When the (100) surface of AlTa2O6 (space group P42/mnm) (ending in O over 2 O) is calculated with r²SCAN, the outward displacement of the outermost O atoms relative to the slab centre is 0.03 Å.